Calculated properties

According to r2SCAN, BaTl3 in No. 63 has a free-carrier plasma energy without interband screening of 4.34 eV, a lowest principal unscreened plasma frequency of 1.69 eV, a ħω of the lowest plasmon of 9.38 eV, a negative of the ratio of the real to the imaginary part of the permittivity at 633 nm of 0.61, a solar energy absorption of an opaque layer of 34 % and a luminous transmittance T_lum for a 10 nm thin film of 27 %. At the r2SCAN level, the (001) facet of Zn4V2O9 in No. 4 (2 O (out of 3 O) termination above O, V, half a plane of V, O, ZnO, O (out of 3 O) and 2 O) shows an offset of occupied surface levels above the VB edge of 0.53 eV and a mean tensile surface stress (τ_11 + τ_22)/2 of 0.8 N/m. According to HSE06+BSE, MgCN2 in No. 166 (-1.5% (11-20) biaxial strain) has an E_b^exc of the direct-exciton ground state of 1.233 eV and an index of refraction n at a wavelength of 589 nm accounting for electron-hole attraction of 1.942. According to r2SCAN, Ni2Sn5 in No. 15 has a Fermi-level DOS including spin-orbit effects of 0.39 per eV per atom. According to r²SCAN+D3(BJ), Ag2TaNb5O16 in P1 has an effective mass of electrons of 1.68 m_0. According to r²SCAN+rVV10, Pd(111) on LaSb5O12(10-14) has a minimum atom–atom distance between film and substrate of 2.01 angstrom. According to r2SCAN, ThMnCu4 in No. 216 has a volumetric mass density of 9.64 g/cc, a cohesive energy of 4.23 eV per atom and a N(E_F) of 0.528 per eV per atom. At the r²SCAN+rVV10 level, Fm-3m Au(110) on R3m BaTiO3(11-20) (remark: this method failed a lab check: work of separation) shows a work per unit area to separate the interface into two free surfaces of 0.876 J/m².